Computed values

compound & symmetry & theory & remark & result \\
\hline
FeMn2CSn & P4/mmm & LDA & another spin order may be lower & net moment m per formula unit 2.28 μ_B \\
sodium nickel vanadium oxide NaNiVO4 & Cmcm, No. 63 & PBE & another spin order may be lower & magnetic moment per formula unit 2.00 μB \\
LaPtCd2 & Cmcm & r2SCAN & - & total magnetic moment 0.00 μB per formula unit \\
W3Fe5 intermetallic & P4/mmm, No. 123 & PBEsol & another spin order may be lower & total spin moment 9.00 μB/formula unit \\
TbMgPd & P-62m & PBE & 4f moments left out & total magnetic moment 0.00 μB/formula unit \\
BaSn2Ge4 & Cmcm & r2SCAN+rVV10 & - & total spin moment 0.00 μB/formula unit \\
Sr5Ge2Te2 & Cmce, No. 64 & r2SCAN & - & total spin moment per formula unit 0.00 μB \\
Na3LaBr6 & R3 & r2SCAN & - & total moment μ_tot 0.00 μB per formula unit \\
Cs2MnF4 (cesium tetrafluoromanganate(II)) & I4/mmm, No. 139 & r2SCAN+rVV10 & - & magnetic moment 0.00 μB per formula unit \\
calcium manganese nitride Ca3MnN3 & P6_3/m, No. 176 & HSE06 & - & net moment m per formula unit 0.00 μ_B \\
purpurite (manganic phosphate) & - & PBE+U & other calculations of this phase find no net moment & total magnetic moment per formula unit 4.00 μB \\
HfTi3Zn4 intermetallic & P4/mmm, No. 123 & r2SCAN & - & total spin moment 0.00 μB/formula unit \\
Na2GeTeO6 & R3 & HSE06 & - & net moment 0.00 μB/formula unit \\
CaMn2Sb2 & P-3m1 & HSE06 & not the ground state & net moment 9.37 μB/formula unit \\
YIO4 & Pc & HSE06 & - & total spin moment 0.00 μB per formula unit \\
Ba4HfTi3O12 & Cm & r2SCANh & - & net moment per formula unit 0.00 μB \\